First-principles data

monoclinic rubidium tantalate, Hf on the Ta site (Hf_Ta), 4h position, fractional coordinates 0, 0.19, 0.5 / r2SCAN with HSE06 band edges / zero-phonon line for electron capture in charge state 0 3.99 eV / Franck–Condon relaxation energy on electron trapping by the 0 charge state 1.50 eV / average phonon energy for electron capture in charge state 0 56 meV / S (Huang–Rhys, lower bound) for e⁻ capture at q = 0 26.6 / configuration-coordinate crossing-point barrier for electron capture by the 0 charge state 1.04 eV / peak emission energy E_em for electron capture at charge 0 (if radiative) 2.49 eV